Simulation summary

## trigonal HfSe2(0001)/trigonal HfS2(0001) heterostructure
r2SCAN+rVV10 with HSE06 band edges results
valence offset (film less substrate): 1.14 eV
conduction offset (film less substrate): 0.290 eV

## tetragonal CdZnTe2(001) [zincblende (100)]/cubic GaSb(100) heterostructure, coincidence cell 2
r2SCAN+rVV10 with dielectric-dependent hybrid r2SCAN band edges results
remark: not checked against measurements
valence offset (film less substrate): -0.67 eV
conduction offset (film less substrate): 0.57 eV

## tetragonal AgAlS2(103)/tetragonal CuInS2(103) heterostructure
r2SCAN+rVV10 results
remark: not checked against measurements
valence offset (film less substrate): -1.05 eV
conduction offset (film less substrate): 1.12 eV

## P4/nmm ThOS(001) on P-3m1 MgAl2C2(0001)
r2SCAN+rVV10 with HSE06 band edges results
valence offset (film less substrate): -1.79 eV
conduction offset (film less substrate): -2.47 eV

## trigonal PtS2(0001)/orthorhombic Ag2GeS3(100) heterostructure
r2SCAN+rVV10 with HSE06 band edges results
valence offset (film less substrate): 0.11 eV
conduction offset (film less substrate): -0.31 eV

## orthorhombic KCuO2(110)/tetragonal CuGaSe2(101) heterostructure
r2SCAN+rVV10 with HSE06 band edges results
valence offset (film less substrate): -1.65 eV
conduction offset (film less substrate): -0.0728 eV

## trigonal CaI2(0001)/hexagonal perovskite Ba5Nb4O15(0001) heterostructure
r2SCAN+rVV10 with HSE06 band edges results
valence offset (film less substrate): -0.610 eV
conduction offset (film less substrate): -0.432 eV

## tetragonal Cu2CdGeSe4(001)/tetragonal BaCu2O2(001) heterostructure
r2SCAN+rVV10 with HSE06 band edges results
valence offset (film less substrate): 0.34 eV
conduction offset (film less substrate): -1.42 eV